Computed values

Task: estimate the r2SCAN+rVV10 result for In2SbP (I-42d).
Answer: cell volume 475.5 Å³ and number of formula units Z 4

Task: estimate the DFT (PBE) result for TbN (Fm-3m).
Answer: volume of the conventional unit cell 118.3 Å³, number of atoms in the cell 8 and volume per atom 14.78 Å³

Task: estimate the r2SCAN+rVV10 result for ZrO(NO3)2 (Pnma).
Answer: unit cell volume (40 atoms) 506.4 Å³

Task: estimate the r2SCAN+rVV10 result for AgCuI2 (I-42d).
Answer: conventional cell volume (16 atoms) 485.8 Å³

Task: estimate the r2SCAN+D4 result for BiOF (Pnma).
Answer: unit-cell volume (12 atoms) 172.6 Å³

Task: estimate the EAM (force field) result for TaTi (Pm-3m).
Answer: unit-cell volume (2 atoms) 35.70 Å³

Q: What does GFN1-xTB (tight binding) give for Ti3CN2 (P-3m1)?
A: The unit cell volume (6 atoms) is 56.57 Å³.

Q: What does optB88-vdW give for TaAgGe2 (P4/nmm)?
A: The conventional cell volume is 139.2 Å³ and the number of atoms in the cell is 8.

Task: estimate the DFT (PBEsol) result for CuAu-I-type MnPt.
Answer: conventional cell volume (2 atoms) 27.92 Å³ and volume per atom 13.96 Å³

Task: estimate the r2SCAN meta-GGA result for BaHfSeS2 (Pnma).
Answer: volume of the unit cell (20 atoms) 505.4 Å³

Task: estimate the DFT (PBEsol) result for AgIn2 (P-3m1).
Answer: cell volume V 65.46 Å³ and number of atoms in the cell 3

Q: What does DFT (PBEsol) give for Ba4Nb2O9 (P6_3/m)?
A: The conventional cell volume (Z = 2) is 519.4 Å³ and the volume per atom is 17.31 Å³.

Task: estimate the r2SCAN meta-GGA result for TiRuSn (Pnma).
Answer: unit-cell volume 200.5 Å³, number of formula units Z 4 and volume per atom 16.71 Å³

Q: What does r2SCAN meta-GGA give for Ru2Pt (P63/mmc)?
A: The cell volume V is 84.86 Å³ and the number of formula units Z is 2.

Q: What does r2SCAN meta-GGA give for Sn3GeS8 (P1)?
A: The conventional cell volume is 338.4 Å³ and the number of formula units Z is 1.

Q: What does r2SCAN+U+rVV10 give for K2FeBr4 (P-1)?
A: The volume of the conventional unit cell (14 atoms) is 455.3 Å³.

Task: estimate the GFN1-xTB (tight binding) result for SnSi7 (R3).
Answer: unit cell volume (hexagonal axes) 493.1 Å³ and number of formula units Z 3

Q: What does HSE06 hybrid DFT give for CaAgF4 (I4/mcm)?
A: The conventional cell volume is 334.3 Å³ and the number of formula units Z is 4.

Q: What does PET-OMat-S (machine-learned potential) give for NaSbSe2 (R-3m)?
A: The conventional cell volume (hexagonal axes, Z = 3) is 317.6 Å³.

Task: estimate the SevenNet-0 (machine-learned potential) result for Cs2MnF6 (P-3m1).
Answer: volume of the unit cell 175.6 Å³ and number of atoms in the cell 9

Task: estimate the DFT (PBEsol) result for Ba2PbTeO6 (C2/m).
Answer: conventional cell volume 322.7 Å³ and number of atoms in the cell 20

Task: estimate the rev-vdW-DF2 result for Ca2PdAl3 (R-3m).
Answer: cell volume (hexagonal axes, Z = 3) 363.9 Å³

Task: estimate the PET-MAD-S 1.6 (machine-learned potential) result for LaCuSi3 (I4mm).
Answer: unit cell volume (Z = 2) 173.9 Å³

Q: What does DFT (PBEsol) give for PtNi3Al4 (P4/mmm)?
A: The volume of the conventional unit cell (8 atoms) is 99.07 Å³.

Q: What does DFT (PBEsol) give for Pb4HgSeTe4 (I4mm)?
A: The volume of the unit cell is 624.5 Å³ and the number of formula units Z is 2.

Q: What does PET-OMat-S (machine-learned potential) give for Mn2Fe2Ni (Fmm2)?
A: The volume of the unit cell is 225.5 Å³ and the number of formula units Z is 4.

Task: estimate the HSE06 hybrid DFT result for K2NbO3F (I4mm).
Answer: volume of the conventional unit cell 215.3 Å³ and number of formula units Z 2

Task: estimate the PET-OMat-S (machine-learned potential) result for AuIn8Sb (C222).
Answer: volume of the unit cell 553.8 Å³ and number of atoms in the cell 20

Task: estimate the DFT (PBE) result for NbMoSi4 (Cmmm).
Answer: cell volume V 170.4 Å³, number of formula units Z 2 and volume per atom 14.20 Å³

Q: What does r2SCAN+U give for Mn4Sb2O9 (P3c1)?
A: The volume of the unit cell (Z = 2) is 351.0 Å³.

Task: estimate the DFT-LDA result for SrZnO2 (Pnma) (remark: doubtful: this method may have relaxed the cell to another structure than the given one).
Answer: unit cell volume 201.5 Å³ and number of formula units Z 4

Task: estimate the r2SCAN meta-GGA result for Nb4Au (C2/m).
Answer: conventional cell volume 177.8 Å³ and number of formula units Z 2